Computed values

| formula | space group | system | theory | remark | result |
|---|---|---|---|---|---|
| Mg$_{2}$CdS$_{3}$ | Fdd2, no. 43 | F$_{\mathrm{S}}$, site 16b at 0.01 0.08 0.88 | HSE | - | transition level above valence band (+1/-1) 2.73 eV; transition level below conduction band (+1/-1) 0.84 eV |
| m-HfO$_{2}$ | - | W$_{\mathrm{Hf}}$-V$_{\mathrm{Hf}}$ associate | PBE0 | W_Hf–v_Hf(-4) may not be converged; W_Hf–v_Hf can rearrange into a lower defect | transition level above valence band (-3/-4) 5.03 eV |
| BaSr4Au2O8 | I4/mmm | N on O's site | r2SCAN with HSE06 band edges | - | transition level above valence band (+1/0) 1.20 eV; transition level below conduction band (+1/0) 1.82 eV; transition level above valence band (0/-1) 2.25 eV; transition level below conduction band (0/-1) 0.77 eV |
| ordered Cu$_{2}$Cd$_{0.5}$Zn$_{0.5}$SnS$_{4}$ | P$\bar{4}$2m, no. 111 | Fe$_{\mathrm{Sn}}$, site 1d at 0.5 0.5 0 | r2SCAN with HSE06 band edges | further charges may be stable | transition level above valence band (0/-1) 0.12 eV; transition level below conduction band (0/-1) 1.02 eV |
| ordered Cd$_{0.2}$Zn$_{0.8}$S | P3m1, no. 156 | Zn$_{\mathrm{i}}$ | HSE | further charges may be stable | transition level above valence band (+2/+1) 1.64 eV; transition level below conduction band (+2/+1) 0.93 eV; transition level above valence band (+1/0) 1.92 eV; transition level below conduction band (+1/0) 0.64 eV |
| monoclinic ZrO$_{2}$ | P2$_{1}$/c, no. 14 | Mg$_{\mathrm{Zr}}$-Si$_{\mathrm{Zr}}$ associate | HSE | the host may rearrange around Mg_Zr–Si_Zr(0) | transition level above valence band (0/-2) 1.58 eV; transition level below conduction band (0/-2) 3.62 eV |
| wurtzite GaN | P63mc | Be on Ga's site next to a vacancy of N | r²SCAN | - | transition level above valence band (+2/0) 0.42 eV |
| TiGeO$_{4}$ | P2$_{1}$/c, no. 14 | H$_{\mathrm{i}}$ | r2SCAN with HSE06 band edges | further charges may be stable | transition level above valence band (+1/0) 3.03 eV; transition level below conduction band (+1/0) 0.19 eV |
| Sr$_{2}$MgAs$_{2}$ | Cmc2$_{1}$, no. 36 | C$_{\mathrm{As}}$, site 4a at 0 0.17 0.73 | r2SCAN+rVV10 with HSE06 band edges | - | transition level above valence band (0/-1) 0.76 eV; transition level below conduction band (0/-1) 1.09 eV |
| ErMoO$_{4}$F | P2$_{1}$/c, no. 14 | V$_{\mathrm{F}}$ | DD-RSH-CAM | further charges may be stable; 4f levels left out | transition level above valence band (+1/0) 5.62 eV; transition level below conduction band (+1/0) 1.35 eV |
| beta-CaB$_{4}$O$_{7}$ | - | Cl$_{\mathrm{O}}$, site 2a at 0 0.78 0.6 | DD-RSH-CAM | further charges may be stable | transition level above valence band (+1/-1) 7.20 eV; transition level below conduction band (+1/-1) 3.83 eV |
| zinc-blende GaAs | F-43m | interstitial W | DD-RSH-CAM | - | transition level above valence band (+2/+1) 0.54 eV; transition level below conduction band (+2/+1) 0.98 eV; transition level above valence band (+1/0) 1.01 eV; transition level below conduction band (+1/0) 0.51 eV |